Ag1 Hf1 Zn4 (No. 191) was studied in DFT (LDA), where its conventional cell volume (6 atoms) equals 90.12 Å³.
Within PET-OMat-S (machine-learned potential), Fe1 Mn2 Ni8 Pt1 (No. 8) is found to have a conventional cell volume of 280.4 Å³ and a number of formula units Z of 2.
Within HSEsol, Cs2PdCl4 (P4/mmm) is found to have a conventional cell volume of 254.2 Å³ and a number of formula units Z of 1.
Within DFT (PBEsol), In2BC2 (I4/mmm) is found to have a conventional cell volume of 133.0 Å³, a number of formula units Z of 2 and a volume per atom of 13.30 Å³.
Within DFT (LDA), α-germanium monotelluride (No. 160) is found to have a conventional cell volume (hexagonal axes, Z = 3) of 151.9 Å³ and a volume per atom of 25.32 Å³.
N8 Si3 Zr3 (No. 146) was studied in PET-OMat-S (machine-learned potential), where its conventional cell volume (hexagonal axes, 42 atoms) equals 505.6 Å³.
Within BLYP, CdMoN2 (P63mc) is found to have a conventional cell volume (8 atoms) of 102.8 Å³ and a volume per atom of 12.85 Å³.
Ag1 Cd2 Ga1 O4 (No. 82) was studied in hybrid DFT (HSE06), where its conventional cell volume (16 atoms) equals 239.7 Å³.
calcium metaantimonate (No. 12) was studied in DFT (r2SCAN), where its conventional cell volume equals 251.8 Å³ and its number of atoms in the cell equals 18.
Within SevenNet-0 (machine-learned potential), Hf3Ru3GeSi2 (P-62m) is found to have a conventional cell volume (Z = 1) of 144.8 Å³.
As2 Ga3 P1 (No. 9) was studied in DFT (LDA), where its conventional cell volume (24 atoms) equals 516.7 Å³ and its volume per atom equals 21.53 Å³.
Within MACE-MPA-0 (machine-learned potential), AlNbO4 (F-43m) is found to have a conventional cell volume of 585.5 Å³ and a number of formula units Z of 4.
Ge1 O5 Si1 Zn1 (No. 7) was studied in DFT (r2SCAN), where its conventional cell volume equals 479.7 Å³, its number of atoms in the cell equals 32 and its volume per atom equals 14.99 Å³.
Ge2 O12 Y5 (No. 12) was studied in DFT (PBEsol), where its conventional cell volume equals 476.6 Å³, its number of atoms in the cell equals 38 and its volume per atom equals 12.54 Å³.
Within HISS, As1 La2 S1 (No. 123) is found to have a conventional cell volume of 109.6 Å³, a number of atoms in the cell of 4 and a volume per atom of 27.40 Å³.
Within DFT (PBE), Ca1 Ge1 (No. 63) is found to have a conventional cell volume (8 atoms) of 200.4 Å³.
NbNi3Al4 (Pm) was studied in DFT (r2SCAN), where its conventional cell volume (8 atoms) equals 106.6 Å³.
Within DFT (PBEsol), Sn5C4O (R-3m) is found to have a conventional cell volume (hexagonal axes) of 414.3 Å³, a number of formula units Z of 3 and a volume per atom of 13.81 Å³.
Within DFT (r2SCAN), Ba2 Sn1 Te3 (No. 15) is found to have a conventional cell volume (24 atoms) of 986.1 Å³.
Within DFT (LDA), Be2 Ni2 Ru1 Tm1 (No. 65) is found to have a conventional cell volume of 143.5 Å³ and a number of atoms in the cell of 12.
Within PET-OMat-S (machine-learned potential), Mn1 Ru2 Sb1 (No. 123) is found to have a conventional cell volume (4 atoms) of 61.10 Å³ and a volume per atom of 15.27 Å³.
Hg7Se3Te4 (R3m) was studied in Stillinger-Weber (force field), where its conventional cell volume (hexagonal axes, Z = 3) equals 1312 Å³.
Within hybrid DFT (HSE06), Ag2 Au2 Sn1 (No. 8) is found to have a conventional cell volume of 186.5 Å³ and a number of formula units Z of 2.
AgAlSnTe4 (I-4) was studied in r2SCAN+rVV10, where its conventional cell volume (Z = 2) equals 461.7 Å³.
Within PET-OMat-S (machine-learned potential), LaYHgZn (F-43m) is found to have a conventional cell volume of 427.2 Å³ and a number of formula units Z of 4.
Within DFT (r2SCAN), Ni2 Rh4 Ta1 W1 (No. 1) is found to have a conventional cell volume of 324.4 Å³, a number of formula units Z of 3 and a volume per atom of 13.52 Å³.
Al2 As3 Ga1 (No. 186) was studied in hybrid DFT (HSE06), where its conventional cell volume (12 atoms) equals 275.4 Å³.
Within DFT (PBEsol), Al1 P3 Sb2 (No. 187) is found to have a conventional cell volume (6 atoms) of 146.9 Å³.
Ce1 N1 Si2 Ta2 (No. 123) was studied in DFT (PBE), where its conventional cell volume (Z = 1) equals 100.3 Å³.
La2 Sn1 Te5 (No. 55) was studied in r2SCAN+rVV10, where its conventional cell volume equals 504.0 Å³ and its number of formula units Z equals 2.
Within DFT (r2SCAN), YO2 (P42/mnm) is found to have a conventional cell volume (6 atoms) of 94.02 Å³ and a volume per atom of 15.67 Å³.
Within PET-OMAD-S (machine-learned potential), Ba1 Ga2 Mg4 Sn1 (No. 123) is found to have a conventional cell volume (8 atoms) of 202.0 Å³.